MoPt2-type WPt2 by PBEsol with spin–orbit coupling => root mean square electron velocity on the Fermi surface 0.57 ×10⁶ m/s, ω_log 16 meV, coupling-weighted RMS phonon energy 16 meV, product λ⟨ω²⟩ of electron-phonon coupling strength and mean-square phonon energy 120 meV², phonon energy at 50% of the integrated e-ph coupling strength λ 16 meV, phonon cutoff energy 25 meV
Y2RuIrIn (Imm2) by PBEsol with spin–orbit coupling => root mean square electron velocity on the Fermi surface 0.35 ×10⁶ m/s, ω_log 13 meV, coupling-weighted RMS phonon energy 15 meV, product λ⟨ω²⟩ of electron-phonon coupling strength and mean-square phonon energy 99 meV², phonon energy at 50% of the integrated e-ph coupling strength λ 14 meV, phonon cutoff energy 27 meV